Calculated properties

Q: What does SevenNet-0 (machine-learned potential) give for Mg4Ca4Si3Ge (space group I4mm, No. 107)?
A: The unit-cell volume is 563.3 Å³ and the number of atoms in the cell is 24.

Task: estimate the vdW-DF-cx result for Bi2InSr (space group C2/m, No. 12).
Answer: unit-cell volume 247.5 Å³ and number of atoms in the cell 8

Q: What does r²SCAN+rVV10 give for Pd37Se6 (space group Amm2)?
A: The unit-cell volume (Z = 2) is 1416 Å³ and the volume per atom is 16.46 Å³.

Q: What does DFT-r2SCAN give for MoW3Se12 (space group R-3)?
A: The unit-cell volume (hexagonal axes) is 1069 Å³ and the number of formula units Z is 3.

Task: estimate the PET-OMat-S+D3(BJ) (machine-learned potential) result for monoclinic disilver carbonate.
Answer: unit-cell volume (Z = 2) 150.6 Å³

Q: What does DFT-r2SCAN give for Sr3CaBr8 (space group I4/mmm)?
A: The unit-cell volume is 790.3 Å³ and the number of formula units Z is 2.

Task: estimate the r²SCAN+rVV10 result for Sn5SiO4(PO4)2 (space group Cc).
Answer: unit-cell volume (80 atoms) 1295 Å³

Q: What does DFT-r2SCAN give for TaNbAs4 (space group P1)?
A: The unit-cell volume is 108.8 Å³, the number of atoms in the cell is 6 and the volume per atom is 18.14 Å³.

Task: estimate the DFT-r2SCAN result for Au8Ta (space group I4/mmm, No. 139).
Answer: unit-cell volume 320.3 Å³ and number of formula units Z 2

Q: What does PET-OMat-S (machine-learned potential) give for ZnIn2Zr (space group I4/mmm, No. 139)?
A: The unit-cell volume is 169.0 Å³ and the number of formula units Z is 2.

Q: What does DFT-r2SCAN give for Li2CaO2 (space group Pnma)?
A: The unit-cell volume is 198.6 Å³ and the number of atoms in the cell is 20.

Q: What does DFT-r2SCAN give for Al2RuCo (space group P4/mmm, No. 123)?
A: The unit-cell volume (4 atoms) is 49.38 Å³.

Q: What does DFT-r2SCAN give for Ta2PbCdO7 (space group Imma, No. 74)?
A: The unit-cell volume is 591.0 Å³ and the number of formula units Z is 4.

Task: estimate the DFT-r2SCAN result for Co2MnS4 (space group Fd-3m).
Answer: unit-cell volume 896.0 Å³ and number of formula units Z 8

Task: estimate the r²SCAN+rVV10 result for hexagonal cobaltous oxide.
Answer: unit-cell volume (Z = 2) 45.60 Å³ and volume per atom 11.40 Å³

Q: What does DFT-r2SCAN give for PdHfSb (space group P-62m, No. 189)?
A: The unit-cell volume is 175.0 Å³, the number of atoms in the cell is 9 and the volume per atom is 19.44 Å³.